{"formula": "orthorhombic SnSbO₂Br", "sg": "Cmcm", "xc": "DFT-r2SCAN", "unit cell volume (Z = 4) [Å³]": 385.8, "volume per atom [Å³]": 19.29}
{"formula": "tetragonal TiPbO₃", "sg": "P4mm", "xc": "DFT-r2SCAN", "unit cell volume (5 atoms) [Å³]": 66.22}
{"formula": "orthorhombic V₂P", "sg": "Pmmn", "xc": "DFT-r2SCAN", "unit cell volume [Å³]": 76.26, "number of formula units Z": 2}
{"formula": "LaNiSiN", "sg": "P4/nmm", "xc": "DFT (LDA)", "conventional cell volume [Å³]": 116.8, "number of atoms in the cell": 8, "volume per atom [Å³]": 14.60}
{"formula": "CuGe2Bi3", "sg": "Imm2", "xc": "DFT (LDA)", "cell volume (Z = 2) [Å³]": 363.3}
{"formula": "LaHS2", "sg": "P21/m", "xc": "PBEsol+D3", "unit-cell volume [Å³]": 168.1, "number of formula units Z": 2, "volume per atom [Å³]": 21.02}
{"formula": "cubic MnCr", "sg": "Pm3̄m", "xc": "DFT-r2SCAN", "unit cell volume (2 atoms) [Å³]": 28.20}
{"formula": "La2Sc3GaN6", "sg": "Pm", "xc": "DFT-HSE06", "volume of the conventional unit cell [Å³]": 159.4, "number of formula units Z": 1}
{"formula": "hexagonal Co₅Cu", "sg": "P6̄2m", "xc": "DFT-r2SCAN", "unit cell volume [Å³]": 64.65, "number of atoms in the cell": 6, "volume per atom [Å³]": 10.78}
{"formula": "CsCl-type CsF", "sg": "Pm3̄m", "xc": "DFT-r2SCAN", "conventional cell volume [Å³]": 48.02, "number of atoms in the cell": 2}
{"formula": "tetragonal W₂Al₂O₉", "sg": "I4/m", "xc": "DFT-r2SCAN", "unit-cell volume (Z = 2) [Å³]": 529.4, "volume per atom [Å³]": 20.36}
{"formula": "monoclinic Al₂Ga₂As₃P", "sg": "Pm", "xc": "MACE-MPA-0+D3(BJ) (machine-learned potential)", "conventional cell volume (8 atoms) [Å³]": 176.8}
{"formula": "monoclinic BiSc₆Se₃", "sg": "P2₁/m", "xc": "DFT-PBEsol", "volume of the unit cell [Å³]": 437.4, "number of atoms in the cell": 20}
{"formula": "monoclinic Sc₆Se₅", "sg": "C2/m", "xc": "DFT-PBEsol", "unit cell volume [Å³]": 453.0, "number of atoms in the cell": 22}
{"formula": "monoclinic BiAlZnTe", "sg": "Cm", "xc": "DFT-r2SCAN", "unit-cell volume [Å³]": 243.6, "number of formula units Z": 2}
{"formula": "orthorhombic AlB₃P₄", "sg": "Imm2", "xc": "PBE+D3(BJ)", "unit cell volume (Z = 2) [Å³]": 271.1}
{"formula": "tetragonal Al₂MgSiN₄", "sg": "I4̄2m", "xc": "rev-vdW-DF2", "unit cell volume [Å³]": 170.2, "number of atoms in the cell": 16}
{"formula": "orthorhombic Al₂NiTi", "sg": "Cmcm", "xc": "DFT-r2SCAN", "cell volume V (Z = 4) [Å³]": 229.1}
{"formula": "cubic BePt", "sg": "Pm3̄m", "xc": "DFT-r2SCAN", "conventional cell volume (2 atoms) [Å³]": 22.66, "volume per atom [Å³]": 11.33}
{"formula": "orthorhombic Pt₂CoMo", "sg": "Pmma", "xc": "DFT-r2SCAN", "volume of the unit cell [Å³]": 114.6, "number of atoms in the cell": 8, "volume per atom [Å³]": 14.32}
{"formula": "tetragonal SiO₂", "sg": "I4̄", "xc": "DFT-PBEsol", "cell volume [Å³]": 387.4, "number of formula units Z": 8}
{"formula": "orthorhombic KC₈Br", "sg": "Cmmm", "xc": "r2SCAN+rVV10", "volume of the conventional unit cell (20 atoms) [Å³]": 289.0}
{"formula": "monoclinic GaAl₂InAs₃Sb", "sg": "Cm", "xc": "DFT-PBEsol", "cell volume V (16 atoms) [Å³]": 408.7}
{"formula": "monoclinic Cs₂TeBr₃Cl₃", "sg": "Cm", "xc": "DFT-PBEsol", "remark": "doubtful: it relaxed to a cell whose proportions differ from the given one's by over 8%", "conventional cell volume (Z = 2) [Å³]": 609.0, "volume per atom [Å³]": 33.83}
{"formula": "monoclinic Ca₆SeTe₅", "sg": "C2/m", "xc": "DFT-HSE06", "unit cell volume [Å³]": 754.8, "number of formula units Z": 2, "volume per atom [Å³]": 31.45}
{"formula": "cubic Ti₂KF₆", "sg": "Fm3̄m", "xc": "r2SCAN+U", "unit cell volume (36 atoms) [Å³]": 545.4}
{"formula": "monoclinic Al₂MgCaLi₂N₄", "sg": "P2₁", "xc": "DFT-r2SCAN", "unit cell volume (20 atoms) [Å³]": 213.6, "volume per atom [Å³]": 10.68}
{"formula": "monoclinic MoC", "sg": "P2₁/m", "xc": "DFT-HSE06", "unit-cell volume [Å³]": 43.71, "number of formula units Z": 2, "volume per atom [Å³]": 10.93}
{"formula": "tetragonal PtAu₃", "sg": "I4/mmm", "xc": "DFT-PBEsol", "unit cell volume [Å³]": 131.7, "number of formula units Z": 2}
{"formula": "cubic PdNiLi₂H₆", "sg": "Fm3̄m", "xc": "DFT-r2SCAN", "volume of the conventional unit cell [Å³]": 301.2, "number of formula units Z": 4}
{"formula": "monoclinic Zn₂CdMgTe₄", "sg": "Cm", "xc": "SevenNet-0 (machine-learned potential)", "cell volume V [Å³]": 517.9, "number of formula units Z": 2}
{"formula": "trigonal Ga₃NAs₂", "sg": "P3m1", "xc": "PET-OMat-S (machine-learned potential)", "unit cell volume (6 atoms) [Å³]": 117.5}